Computed values

We ran r2SCAN on Ba₃Fe₂SnO₉ (P3̄m1) and found that its mean field temperature is 734 K, its Curie Weiss temperature is 734 K and its magnon bandwidth is 194 meV.